Computed values

When hexagonal WTa2LuB8 (P6/mmm) is calculated with DFT (r2SCAN), the conventional cell volume (12 atoms) is 112.8 Å³.
When PdCu3 (R-3m) is calculated with DFT (r2SCAN), the unit cell volume (hexagonal axes, Z = 3) is 148.6 Å³.
We ran DFT (PBEsol) on triclinic Ba2Si3Ge (P-1) and found that its unit cell volume is 305.9 Å³ and its number of formula units Z is 2.
We ran rVV10 on hexagonal Mo2WNbSe8 (P-6m2) and found that its cell volume V is 260.6 Å³, its number of formula units Z is 1 and its volume per atom is 21.72 Å³.
We ran DFT (PBE) on hexagonal MgLi4Si (P6/mmm) and found that its unit cell volume (Z = 1) is 95.94 Å³.
We ran SevenNet-l3i5+D3(BJ) (machine-learned potential) on SrSbSe2F (P4/nmm) and found that its unit cell volume (Z = 2) is 236.6 Å³.
We ran DFT (r2SCAN) on NbV3Re4 (I4/mmm) and found that its unit-cell volume is 230.9 Å³ and its number of formula units Z is 2.
We ran hybrid DFT (HSE06) on orthorhombic HfPb3O8 (Cmmm) and found that its cell volume V is 324.2 Å³ and its number of atoms in the cell is 24.
When tetragonal CoRhNb2 (P4/mmm) is calculated with DFT (r2SCAN), the cell volume is 58.96 Å³ and the number of formula units Z is 1.
When cubic CuMgN (F-43m) is calculated with PET-OMat-S (machine-learned potential), the unit cell volume is 136.2 Å³ and the number of atoms in the cell is 12.
When monoclinic V3BiPb3O12 (Cc) is calculated with r2SCAN+rVV10, the unit cell volume (Z = 4) is 1222 Å³.
When Cs2P4S11 (P1) is calculated with r2SCAN+rVV10, the cell volume V is 448.1 Å³ and the number of atoms in the cell is 17.